Europium substituting for calcium (Eu_Ca) in monoclinic Hf4CaSr3O12 (Pm) (in the growth regime where the defect forms most readily) was studied in r²SCAN with HSE06 band edges (remark: Its formation energy is below zero at every Fermi level, so either the crystal takes up this defect in bulk, or a competing phase that would limit it isn't listed), where its formation energy with Fermi level at valence band top (charge +1) equals -3.23 eV and its formation energy with Fermi level at valence band top (charge 0) equals -0.18 eV.
Within r²SCAN, rhombohedral AmFr2Te3O12 (R-3m) is found to have a mean electron mass of 5.50 electron masses.
Within LDA, As2TeSeBr2 (P1) is found to have a volume of 26.4 Å³ per atom.
CdInSn2O6 (R3) was studied in r²SCAN, where its computed band gap equals 0.00 eV.
monoclinic Sr6ON2F3 (C2/m) was studied in r²SCAN, where its shear modulus equals 18.4 GPa, its Young's modulus equals 49.7 GPa, its Poisson ratio equals 0.35, its density equals 4.47 g/cm³, its hydrostatic bulk modulus equals 55.1 GPa and its universal anisotropy index equals 18.
orthorhombic Na2PO2N (Cmc2_1) was studied in r²SCAN, where its mean Bader basin volume (Na) equals 8.7 Å³, its mean Bader basin volume (P) equals 3.1 Å³, its mean Bader basin volume (O) equals 18.4 Å³ and its mean Bader basin volume (N) equals 17.4 Å³.
Within r²SCAN+rVV10, RbEu2Br5 (I4/mcm) is found to have a rms displacement along one axis at 0 K (Rb) of 0.057 Å, a rms displacement along one axis at 0 K (Eu) of 0.041 Å and a rms displacement along one axis at 0 K (Br) of 0.051 Å.
Zirconium substituting for scandium (Zr_Sc) in triclinic ScAu3O6 (P-1) was studied in HSE06 (remark: further charges may be stable), where its transition level above valence band (+1/0) equals 1.97 eV and its transition level below conduction band (+1/0) equals 0.57 eV.
orthorhombic MnB2O4 (Pbcn) was studied in r²SCAN+U+rVV10, where its shear modulus equals 33 GPa and its Young's modulus equals 88 GPa.
Within r²SCAN+SOC, trigonal LaCaRbBr6 (P-31c) is found to have a valence spin splitting of 0.00 meV, a valence spin splitting coefficient α of 0.00 eV Å, a conduction spin splitting of 0.00 meV and a conduction spin splitting coefficient α of 0.00 eV Å.
orthorhombic AgNCO (Cmcm) (+2% (100) biaxial strain) was studied in r²SCAN+D3(BJ), where its volume equals 14.5 Å³ per atom.
Within r²SCAN with HSE06 band edges, Cl on S's site in SnS2 (Fd-3m) is found to have a transition level above valence band (+1/0) of 2.03 eV and a transition level below conduction band (+1/0) of 0.04 eV.
Within r²SCAN, Zn2Ga5Sn (Immm) is found to have an electrons per atom (filled shells, Sn 5s) of 1.7, a band centre from the Fermi level (filled shells, Sn 5s) of -6.42 eV, an electrons per atom (filled shells, Sn 5p) of 2.3 and a band centre from the Fermi level (filled shells, Sn 5p) of -3.02 eV.
A strontium-site vacancy (V_Sr) in Ruddlesden-Popper Al2La2SrO7 (I4/mmm) (in the growth regime where the defect forms most readily) was studied in r²SCAN with HSE06 band edges, where its formation energy with Fermi level at valence band top (charge +2) equals 4.84 eV, its formation energy with Fermi level at valence band top (charge -1) equals 5.19 eV and its formation energy with Fermi level at valence band top (charge -2) equals 6.27 eV.
Within r²SCAN, orthorhombic RuIn2BiO8 (Cmmm) is found to have a distance to the next valence band of its spin of 0.10 eV.
orthorhombic In2Pd5Rh (Pbam) was studied in r²SCAN, where its interband ε2 (0.5 eV) equals 85, its interband ε2 (0.75 eV) equals 44, its interband ε2 (1 eV) equals 33, its interband ε2 (1.25 eV) equals 28, its interband ε2 (1.5 eV) equals 29 and its interband ε2 (2 eV) equals 24.